Simulation summary

With r2SCAN, we obtain for TiMn2B2 in I4/mmm a worst-axis ρ0λ of 16.6 ×10⁻¹⁶ Ω m².